When ZnSnAs2 (R3m) (at 300 K) is calculated with r2SCAN+rVV10, the lattice thermal conductivity κ_L is 15 W/(m K), the κ_L (isotopically pure) is 16 W/(m K), the κ_lat (grain size 100 nm) is 6.5 W/(m K), the phononic thermal diffusivity is 9.6 mm²/s, the ρc_v is 1.57 MJ/(m³ K) and the heat-capacity-weighted anharmonic phonon linewidth as a percentage of frequency is 1.2. As measured, ZnSnAs2 (chalcopyrite, I-42d) has a thermal conductivity of 15 W/(m K) (300 K).